DFT results

We ran r²SCAN on CaW3N6 (P63/mcm) and found that its cell volume V (20 atoms) is 266.2 Å³ and its volume per atom is 13.31 Å³.
When Pb4SSeTe2 (R3m) is calculated with LDA, the unit-cell volume (hexagonal axes, 24 atoms) is 698.3 Å³.
We ran r²SCAN on S$_{2}$Sc$_{2}$Te (Fdd2) and found that its unit-cell volume (Z = 16) is 1926 Å³.
We ran PET-OMat-S (machine-learned potential) on Ag$_{2}$RuW (I-4m2) and found that its cell volume V is 126.6 Å³ and its number of atoms in the cell is 8.
We ran r²SCAN+U on CoNiO$_{2}$ (R-3m) and found that its cell volume (hexagonal axes, 12 atoms) is 112.8 Å³.
We ran r²SCAN+rVV10 on CuLiNiSb$_{2}$Zn (R3m) and found that its conventional cell volume (hexagonal axes) is 311.0 Å³ and its number of atoms in the cell is 18.
We ran PBEsol on Be$_{8}$HfPt$_{2}$ (R3m) and found that its unit cell volume (hexagonal axes, 33 atoms) is 358.7 Å³.
When AlGaZn (F-43m) is calculated with r²SCAN, the unit-cell volume is 210.4 Å³ and the number of formula units Z is 4.
We ran PBEsol on BiLaLi$_{2}$S$_{4}$ (C2/m) and found that its volume of the conventional unit cell (16 atoms) is 343.8 Å³.
When AgAsIn$_{2}$S$_{2}$ (I-4m2) is calculated with PET-MAD-S 1.6+D3(BJ) (machine-learned potential), the unit cell volume (Z = 2) is 305.1 Å³.
We ran r²SCAN on LiSn2 (P4/mmm) and found that its unit cell volume (Z = 1) is 69.66 Å³.
We ran HSE06 on Cd$_{2}$HgPbSe$_{4}$ (Fmm2) and found that its unit cell volume (32 atoms) is 1015 Å³.
We ran PBEsol on cubic lead hafnate and found that its cell volume is 69.28 Å³ and its number of atoms in the cell is 5.
We ran PBEsol on Hf$_{2}$KO$_{6}$Sc (I-42m) and found that its conventional cell volume (Z = 2) is 248.9 Å³.
We ran PBEsol on AsMnV (P4/nmm) and found that its unit-cell volume (Z = 2) is 80.79 Å³.
We ran r²SCAN on AlCOY (P6$_{3}$mc) and found that its cell volume V (Z = 2) is 107.0 Å³.
We ran r²SCAN on Ag$_{5}$Al$_{2}$Au$_{5}$ (C2/m) and found that its cell volume V (24 atoms) is 410.4 Å³.
When Cl$_{7}$Cu$_{2}$Rb$_{3}$ (Ccce) is calculated with r²SCAN+rVV10, the conventional cell volume (Z = 4) is 1238 Å³.
When ordered Sn$_{0.1}$Si$_{0.9}$ (Cm) is calculated with PBE, the cell volume is 435.3 Å³ and the number of atoms in the cell is 20.
We ran PET-OMat-S (machine-learned potential) on IrNi4CuAl4 (Cm) and found that its cell volume V is 246.3 Å³, its number of formula units Z is 2 and its volume per atom is 12.32 Å³.
We ran r²SCAN on Li$_{4}$N$_{4}$NbZr (P2/m) and found that its cell volume V (Z = 1) is 96.80 Å³ and its volume per atom is 9.680 Å³.
We ran r²SCAN on Al$_{2}$BeO$_{6}$Si (Cmcm) and found that its volume of the conventional unit cell is 682.4 Å³ and its number of atoms in the cell is 80.
We ran GFN1-xTB (tight binding) on Al$_{2}$As$_{2}$GaP (Imm2) and found that its volume of the unit cell is 264.6 Å³ and its number of formula units Z is 2.
We ran PBEsol on BaMgSSe (Pmm2) and found that its cell volume V is 211.0 Å³, its number of formula units Z is 2 and its volume per atom is 26.37 Å³.
When N$_{3}$VZn$_{2}$ (Cmc2$_{1}$) is calculated with r²SCAN, the cell volume (24 atoms) is 275.5 Å³ and the volume per atom is 11.48 Å³.
When ordered MgS$_{0.5}$Se$_{0.5}$ (P3m1) is calculated with PBEsol, the cell volume V (12 atoms) is 291.2 Å³.
We ran r²SCAN on TaNb2Au (Cmmm) and found that its cell volume (Z = 2) is 141.8 Å³.
We ran PBEsol on TiNiAl4 (Amm2) and found that its conventional cell volume is 172.3 Å³ and its number of atoms in the cell is 12.
When LaMg3Ge2 (C2/m) is calculated with r²SCAN, the unit cell volume is 539.3 Å³ and the number of formula units Z is 4.
We ran HSE06 on LaNPZn (R3m) and found that its unit-cell volume (hexagonal axes) is 240.5 Å³ and its number of atoms in the cell is 12.
When Ir$_{23}$La$_{6}$Nd$_{4}$ (C2/m) is calculated with r²SCAN, the cell volume (132 atoms) is 2476 Å³.
We ran r²SCAN on Ta2NiSi2 (C2/m) and found that its unit-cell volume (20 atoms) is 279.4 Å³.